DFT results

Calculations on Sc3TiIr4 in P4/mmm with SOGGA (remark: doubtful: it includes the strain energy of another functional's geometry) yield a formation energy of -0.91 eV/atom.
With HSE06, we obtain for LiNbO3-type gallium iron oxide a formation energy of -1.82 eV/atom.
With r2SCAN, we obtain for Na₄MoSe₅ in No. 2 a formation energy of -0.88 eV/atom.
With r2SCAN, we obtain for Y-124 in No. 65 a formation energy of -1.90 eV/atom.
Calculations on CoRh4CuGa2 in P4/mmm with r2SCAN yield a formation energy of -0.40 eV/atom.
Calculations on Zn₃InAlN₄ in No. 156 with r2SCAN yield a formation energy of -0.32 eV/atom.
With r2SCAN+rVV10, we obtain for Co₃Ta₄Se₁₂ in No. 2 a formation energy of -0.74 eV/atom.
Calculations on CuZnW₂O₈ in No. 1 with r2SCAN+U yield a formation energy of -1.91 eV/atom.
With r2SCAN+rVV10, we obtain for FeAlH3 in Cmcm a formation energy of -0.04 eV/atom.
With r2SCAN+U, we obtain for Cu2ScCrO4 in P-3m1 a formation energy of -2.18 eV/atom.
With r2SCAN, we obtain for Sr₆CuZn in No. 38 a formation energy of -0.01 eV/atom.
Calculations on MgPtAl₃ in No. 62 with r2SCAN yield a formation energy of -0.55 eV/atom.
With r2SCAN+rVV10, we obtain for AgSeO₃ in No. 12 a formation energy of -0.56 eV/atom.
With HSE06, we obtain for Cs₂PdH₃Cl in No. 38 a formation energy of -0.71 eV/atom.
Calculations on CaAgP₃O₉ in No. 2 with r2SCAN yield a formation energy of -2.37 eV/atom.
Calculations on zinc orthosilicate in No. 62 with r2SCAN yield a formation energy of -2.20 eV/atom. In the lab, Zn2SiO4 (willemite, R-3) shows a formation enthalpy of -1636.5 kJ/mol (298 K).
Calculations on sulvanite copper niobium selenide with revPBE+D3 yield a formation energy of -0.33 eV/atom.
With HSEsol, we obtain for In2Te3 in Imm2 a formation energy of -0.40 eV/atom. In experiments on In2Te3 (F-43m), the formation enthalpy is -47.4 kcal/mol (298 K, combustion calorimetry).
Calculations on Sr₂Cu₃AuAl₄ in No. 115 with r2SCAN yield a formation energy of -0.33 eV/atom.
Calculations on C14 SrMg₂ with r2SCAN yield a formation energy of -0.11 eV/atom. As measured, it has a formation enthalpy of -21.3 kJ/mol, or -0.0737 eV/atom (MgZn2 type (C14), 298 K).
Calculations on SnSe₃ in No. 62 with r2SCAN+rVV10 yield a formation energy of -0.27 eV/atom.
Calculations on Ca₂RhGa₁₂ in No. 123 with r2SCAN yield a formation energy of -0.39 eV/atom.
Calculations on ordered AlSe₀.₅S₀.₅ in No. 10 with PET-MAD-S 1.6 (machine-learned potential) yield a formation energy of -0.85 eV/atom.
Calculations on Sr₂CoGe₂O₇ in No. 15 with r2SCAN+U yield a formation energy of -2.36 eV/atom.
With vdW-DF-cx, we obtain for Ni₂TiAl in No. 225 a formation energy of -0.64 eV/atom.
Calculations on Sb₃Te₂ in No. 166 with SCAN (remark: doubtful: it includes the strain energy of another functional's geometry) yield a formation energy of -0.01 eV/atom.
Calculations on CsLiTlCl₃ in No. 11 with r2SCAN+rVV10 yield a formation energy of -1.84 eV/atom.
Calculations on Ta₃Mn₂Rh in No. 123 with r2SCAN yield a formation energy of -0.18 eV/atom.
With optB88-vdW, we obtain for ScAuAg2 in I4/mmm a formation energy of -0.40 eV/atom.
Calculations on ScZrW4 in F-43m with HSE06 yield a formation energy of -0.01 eV/atom.
Calculations on Li₃Bi₃Te₂O₁₂ in No. 230 with r2SCAN yield a formation energy of -1.53 eV/atom.
With r2SCAN, we obtain for HfZr₂Ni₉ in No. 123 a formation energy of -0.42 eV/atom.